crystal & symmetry & case & method & remark & result \\
\hline
Al11CuLa & C2/m, monoclinic & - & r2SCAN meta-GGA & - & density of states at the Fermi level 0.41 per eV per atom \\
CdAg2GeO4 & I-4, tetragonal & electrons & r2SCAN with spin–orbit coupling & The undoped crystal's own electrons and holes change the coefficient by 10 μV/K or more up to 10¹⁹ per cm³ at 300 K, up to 10²⁰ at 600 K and up to 10²⁰ at 900 K, and the second set's often at heavier doping and lower temperature too. Those values hang on the overlap, and on giving electrons and holes the same relaxation time. r2SCAN can close a real gap. HSE06 gives these bands a gap of 0.83 eV & S (300 K, doping 1e+18 cm⁻³) -20 μV/K; S (300 K, doping 1e+19 cm⁻³) -28 μV/K; S (300 K, doping 1e+20 cm⁻³) -40 μV/K \\
P2_1/m Pt6Si5(001)/Fm-3m LiCl(100) interface & - & - & r2SCAN+rVV10 & this method failed a lab check: work of separation & W_sep 0.39 J/m2 \\
GeAs4Te7 & P-3m1, trigonal & - & r2SCAN+D4 & - & crystal density 6.26 g/cc; energy above the convex hull of competing phases 27 meV/atom \\
P2/c MgWO4(010) covered by R-3c Ni3C(01-12) & - & - & r2SCAN+rVV10 with HSE06 band edges & this method failed a lab check: a barrier's change between two metals on one substrate & electron barrier height 0.62 eV; hole barrier height 4.20 eV \\
Sn3Os2FeNb3Li3 & Imm2, orthorhombic & - & MACE-MPA-0 (machine-learned potential) & - & polycrystalline shear wave velocity 2.750 km/s; elastic Debye temperature θD 368.9 K \\
GaAgLa2S5 & Cmc2_1, orthorhombic & at 300 K & r2SCAN meta-GGA & - & phonon frequency below which 50% of the heat is carried for a grain size of 100 nm 65 cm-1; phonon frequency below which 90% of the heat is carried for a grain size of 100 nm 152 cm-1 \\
Rh7Zr & Fm-3m, cubic & - & r2SCAN meta-GGA & - & cell volume per atom 14 Å³ per atom \\
CeBr8 & C2/c & - & r2SCAN+rVV10 & - & calculated min. direct gap 0.52 eV \\
Sr3Si2As4 & C2/c & at 300 K & r2SCAN+rVV10 & - & phonon frequency below which 50% of the heat is carried for a grain size of 100 nm 60 cm-1; phonon frequency below which 90% of the heat is carried for a grain size of 100 nm 124 cm-1 \\
FeBi2CaO6 & R3, rhombohedral & - & r2SCAN+U and HSE06 & - & square of the largest thickness-shear coupling factor k 15.6 %; maximum e31,f 2.51 C m⁻²; max. energy harvesting FoM 18.9 GPa \\
Ge4SiS6 & Cc & - & r2SCAN+rVV10 & - & electric field gradient Vzz at Si -1.37 ×10²¹ V/m²; (Vxx − Vyy)/Vzz at the Si site 0.90 \\